DFT results

ScZr₂Ir intermetallic in Immm, No. 71 / r²SCAN / interband ε2 (3 eV) 13 / interband ε2 (5 eV) 12
CuNb₂O₆ (copper niobium oxide) in I222, No. 23 / r2SCAN+U / calculated band gap 1.9 eV; vs experiment: CuNb2O6 (phase not stated): band gap 1.9 eV (powder, p-type, solution combustion synthesis, calcined at 600 C)
CdZn₄Te₄S in Imm2, No. 44, fluorine on the tellurium site, 4d (0, 0.3, 0.3), growth limit minimizing the defect's ΔH_f / r2SCAN+rVV10 with HSE06 band edges / formation energy with Fermi level at valence band top (charge +1) 0.64 eV / formation energy with Fermi level at valence band top (charge 0) 2.50 eV / formation energy with Fermi level at valence band top (charge -1) 3.21 eV
Zr₃Fe₂Zn₃ intermetallic in P6̄2m, No. 189 / r²SCAN / states at the Fermi level per eV per atom of its element (Zr 4d) 0.89 / states at the Fermi level per eV per atom of its element (Fe 3d) 0.65 / states at the Fermi level per eV per atom of its element (Zn 3d) 0.011
SrAg₂GeSe₂S₂ in C2, No. 5 / r2SCAN shifted to the HSE06 gap / refractive index at long wavelengths 2.54 / electronic permittivity 6.46 / refractive index at 589 nm 2.76 / birefringence at long wavelengths 0.196 / birefringence at 589 nm 0.275 / onset of direct absorption at 1 per μm 2.43 eV
ZrN in Fm-3m, O migration by the interstitial mechanism, rock-salt / r²SCAN / migration barrier (in all three dimensions) 2.37 eV
CsMgMoCl₆ (cesium magnesium molybdenum chloride) in P312, No. 149 / HSE06 / calculated band gap 3.7 eV
melt-quenched amorphous Si₈₂H₁₈ (at.%, ρ = 2.341 g/cm³) / r2SCAN+rVV10 (remark: a learned potential made the glass; this method failed its lab check; its conductivities tend to be low) / Allen-Feldman thermal conductivity (100 K) 0.396 W/(m K) / Allen-Feldman thermal conductivity (150 K) 0.510 W/(m K) / Allen-Feldman thermal conductivity (200 K) 0.578 W/(m K) / Allen-Feldman thermal conductivity (250 K) 0.620 W/(m K) / Allen-Feldman thermal conductivity (400 K) 0.678 W/(m K) / Allen-Feldman thermal conductivity (500 K) 0.693 W/(m K)
LaPd₅Sb₂ (lanthanum palladium antimonide) in Immm, No. 71 / r²SCAN / calculated band gap 0.0 eV
SrAg₂SnS₄ (strontium silver tin sulfide) in I222, No. 23 / HSE06 with spin–orbit coupling / undoped Seebeck coefficient with scattering by density of states (600 K) -459 μV/K / undoped Seebeck coefficient with scattering by density of states (900 K) -305 μV/K
FrGdMo₂O₈ (francium gadolinium molybdenum oxide) in P3̄m1, No. 164 / r2SCAN+U / magnetisation 0.30 T
Ba₂LaTeO₆ in I4/m, No. 87 / r²SCAN / daylight through a 10 nm film 96 % / width of hyperbolic range 0.00 eV / mean interband ε2 from 800 to 2500 nm 0.00
Ca2Ni4AlGa3 in C222 / r²SCAN / density of states within about 0.4 eV of the Fermi level 0.554 states/eV per atom
TiPd6Zn5 in P2/m / r²SCAN / electrons per atom (filled shells, Ti 3d) 2.8 / band centre from the Fermi level (filled shells, Ti 3d) -2.53 eV / electrons per atom (filled shells, Pd 4d) 9.5 / band centre from the Fermi level (filled shells, Pd 4d) -3.57 eV / electrons per atom (filled shells, Zn 3d) 10 / band centre from the Fermi level (filled shells, Zn 3d) -7.53 eV
MgTi₄InC₂ (magnesium titanium indium carbide) in P6̄m2, No. 187 / r²SCAN / colour CIELAB (L*) 75 / colour CIELAB (a*) -4 / colour CIELAB (b*) 8 / colour CIELAB (C*) 9
Sc₃Pd₂Cu intermetallic in P3̄m1, No. 164 / r²SCAN / shear modulus 38.7 GPa / Young's modulus 104 GPa / Poisson ratio 0.35 / density 6.47 g/cm³ / hydrostatic bulk modulus 112 GPa / universal anisotropy index 0.11